Simulation summary

| compound | symmetry | theory | constant-pressure heat capacity at room temperature calculated with PBEsol [J/(mol K)] | experimental value |
|---|---|---|---|---|
| CoLiSc$_{2}$Si$_{2}$ | P$\bar{6}$2m | PBEsol, quasi-harmonic to first order, at constant pressure | 133.8 | - |
| Ni$_{2}$PSn | Pnma | PBEsol, quasi-harmonic to first order, at constant pressure, with the electrons' part, if any | 93.2 | - |
| B$_{4}$CZr$_{3}$ | R$\bar{3}$m | PBEsol, quasi-harmonic to first order, at constant pressure, with the electrons' part, if any | 134.4 | - |
| NbOsSn | F$\bar{4}$3m | PBEsol, quasi-harmonic to first order, at constant pressure | 75.0 | - |
| Os$_{4}$RaSb$_{12}$ | Im$\bar{3}$ | PBEsol, quasi-harmonic to first order, at constant pressure, with the electrons' part, if any | 422 | - |
| DyGaPt | Pnma | PBEsol, quasi-harmonic to first order, at constant pressure, with the electrons' part, if any | 75.0 | - |
| calcite-type scandium borate (ScBO3) | R$\bar{3}$c | PBEsol, quasi-harmonic to first order, at constant pressure | 80.5 | - |
| Sc3Pt3BeSi2 | P-62m | PBEsol, quasi-harmonic to first order, at constant pressure | 206.1 | - |
| B1 thorium monoarsenide (ThAs) | - | PBEsol, quasi-harmonic to first order, at constant pressure | 49.4 | - |
| B$_{2}$Fe$_{3}$Gd | P6/mmm | PBEsol, quasi-harmonic to first order, at constant pressure, with the electrons' part, if any | 129.0 | - |
| ordered Hf$_{0.5}$Zr$_{0.5}$ | Pnma | PBEsol, quasi-harmonic to first order, at constant pressure | 25.1 | - |
| Hg$_{4}$Pd$_{2}$PrTl$_{3}$ | Amm2 | PBEsol, quasi-harmonic to first order, at constant pressure, with the electrons' part, if any | 262 | - |
| Al$_{5}$Ga$_{2}$Ge$_{3}$Sb$_{6}$ | Imm2 | PBEsol, quasi-harmonic to first order, at constant pressure, with the electrons' part, if any | 374 | - |
| niobium diboride (NbB2) | I4$_{1}$/amd | PBEsol, quasi-harmonic to first order, at constant pressure | 50.4 | NbB2 (hexagonal, P6/mmm): heat capacity 48 J/(mol K) |
| P$_{2}$Ru$_{2}$Sr | I4/mmm | PBEsol, quasi-harmonic to first order, at constant pressure | 113.0 | - |
| BeB2C2 | Pbcm | PBEsol, quasi-harmonic to first order, at constant pressure, with the electrons' part, if any | 57.0 | - |